Calculated properties

| formula | space group | method | result |
|---|---|---|---|
| tetragonal ZrO2(001)/cubic Ca2Nb2O7(110) junction, fit 2 | - | r2SCAN+rVV10 | separation work 1.15 J/m^2; d_min (film–substrate) 1.99 angstrom; interface dipole Δ 1.23 eV |
| tetragonal ScCuIn2 | I4/mmm, #139 | r2SCAN meta-GGA | average Sc Bader charge 1.44 e; average Cu Bader charge -0.67 e; average In Bader charge -0.39 e |
| PbInSeI | R3m | r2SCAN shifted to the HSE06 gap with spin–orbit coupling | static refractive index n(0) 3.49; electronic contribution to the dielectric constant 12.2; index of refraction at 589 nm 3.91; long-wavelength Δn 0.228; double refraction for 589 nm light 0.260; lowest photon energy with direct absorption coefficient α_dir ≥ 1 μm⁻¹ 0.98 eV |
| monoclinic Ni2CoSi | P21/m, #11 | r2SCAN meta-GGA | average Ni Bader charge -0.16 e; average Co Bader charge -0.12 e; average Si Bader charge 0.45 e |